Task: estimate the derived from AMSET without the carriers' screening of phonons (r2SCAN's bands fitted to HSE06's, with spin-orbit coupling), and from the phonons' Boltzmann equation (r2SCAN) result for ScNbNi2Pb2 [R3m].
Answer: maximum p-type thermoelectric figure of merit at 600 K (κ_L scaled from 300 K) 0.456

Task: estimate the derived from AMSET without the carriers' screening of phonons (r2SCAN's bands fitted to HSE06's, with spin-orbit coupling), and from the phonons' Boltzmann equation (r2SCAN) result for chalcopyrite CdGeP2 [I-42d].
Answer: maximum p-type thermoelectric figure of merit at 600 K (κ_L scaled from 300 K) 0.221